Computed values

cubic ZrO2 (Fm-3m) / HSE12 / cell volume: 129.7 Å³ / number of formula units Z: 4
orthorhombic In3GaP3Sb (Pmm2, orthorhombic) / WC / cell volume (8 atoms): 210.5 Å³
triclinic Lu5TlWO12 (P1, triclinic) / DFT-r2SCAN / cell volume: 246.2 Å³ / number of formula units Z: 1 / volume per atom: 12.96 Å³
orthorhombic Mo2C / OFR2 / cell volume (Z = 4): 148.0 Å³
orthorhombic In2GaAlAsP3 (Pmm2, orthorhombic) / DFT-PBE / cell volume: 193.5 Å³ / number of formula units Z: 1
IrRhZnAl (P-43m) / BEEF-vdW / cell volume: 221.8 Å³ / number of atoms in the cell: 16 / volume per atom: 13.86 Å³
Sr2GaSbO6 (Fm-3m) / DFT-PBE / cell volume: 521.6 Å³ / number of formula units Z: 4
HgZn (P-6m2) / r2SCAN+D3(BJ) / cell volume: 38.40 Å³ / number of atoms in the cell: 2
TaCl4 (C2/m) / vdW-DF2 / cell volume: 527.8 Å³ / number of formula units Z: 4
Ag2HgGeS4 (I-42m) / PET-OMAD-S (machine-learned potential) / cell volume: 358.7 Å³ / number of atoms in the cell: 16
orthorhombic Y3NiGe2 (Pnma, orthorhombic) / r2SCAN+rVV10 / cell volume (24 atoms): 530.2 Å³ / volume per atom: 22.09 Å³
tetragonal Cu4TiS4 (I-42m, tetragonal) / DFT (LDA) / cell volume: 292.0 Å³ / number of formula units Z: 2